* monoclinic Sr$_3$B$_6$O$_{11}$F$_2$ (P2$_1$, monoclinic), self-trapped hole: r2SCAN self-trapping energy 1.10 eV, energy level above the valence band maximum 2.71 eV, strain energy of the distorted lattice 1.61 eV
* tetragonal RuGa$_3$ (P4$_2$/mnm, tetragonal), self-trapped electron: r2SCAN (remark: no self-trapped carrier was found) self-trapping energy 0.00 eV
* rhombohedral In$_3$AlO$_6$ (R$\bar{3}$, rhombohedral), self-trapped hole: r2SCAN self-trapping energy 0.36 eV, energy level above the valence band maximum 1.03 eV, strain energy of the distorted lattice 0.67 eV
* tetragonal AgMg$_2$InSe$_4$ (I$\bar{4}$2m, tetragonal), self-trapped hole: r2SCAN+rVV10 (remark: no self-trapped carrier was found) self-trapping energy 0.00 eV
* half-Heusler YNiSb, self-trapped electron: r2SCAN (remark: no self-trapped carrier was found) self-trapping energy 0.00 eV
* rhombohedral Sr$_2$Zr$_7$O$_{16}$ (R$\bar{3}$, rhombohedral), self-trapped electron: r2SCAN (remark: the carrier may be free) self-trapping energy 0.76 eV, level depth from the CBM (E$_{CBM}$ − E) 1.82 eV, strain energy of the distorted lattice 1.06 eV
* trigonal Hf$_2$(CN$_2$)N$_2$ (P$\bar{3}$m1, trigonal), self-trapped hole: r2SCAN (remark: no self-trapped carrier was found) self-trapping energy 0.00 eV
* tetragonal Cu$_2$InAlSe$_4$ (I$\bar{4}$2m, tetragonal), self-trapped hole: r2SCAN (remark: no self-trapped carrier was found) self-trapping energy 0.00 eV
* monoclinic NaVO$_2$F$_2$ (P2$_1$, monoclinic), self-trapped electron: r2SCAN self-trapping energy 0.77 eV, level depth from the CBM (E$_{CBM}$ − E) 1.66 eV, strain energy of the distorted lattice 0.89 eV, activation energy for hopping 0.07 eV
* cubic In$_3$AlAs$_4$ (P$\bar{4}$3m, cubic), self-trapped electron: r2SCAN+rVV10 (remark: no self-trapped carrier was found) self-trapping energy 0.00 eV
* zincblende ZnO, self-trapped electron: r2SCAN (remark: no self-trapped carrier was found) self-trapping energy 0.00 eV
* PbFCl-type NdOCl, self-trapped electron: r2SCAN (remark: no self-trapped carrier was found) self-trapping energy 0.00 eV
* hexagonal Rb$_2$S$_2$ (P$\bar{6}$2m, hexagonal), self-trapped hole: r2SCAN+rVV10 self-trapping energy 0.39 eV, energy level above the valence band maximum 0.95 eV, strain energy of the distorted lattice 0.56 eV, activation energy for hopping 0.13 eV
* Ge8Se7S (P-1), self-trapped electron: r2SCAN+rVV10 (remark: no self-trapped carrier was found) self-trapping energy 0.00 eV
* monoclinic BaSi$_2$O$_5$ (C2/c, monoclinic), self-trapped electron: r2SCAN self-trapping energy 0.08 eV, level depth from the CBM (E$_{CBM}$ − E) 2.87 eV, strain energy of the distorted lattice 2.79 eV
* pyrite-type MgTe2 (Pa-3), self-trapped hole: r2SCAN+rVV10 (remark: no self-trapped carrier was found) self-trapping energy 0.00 eV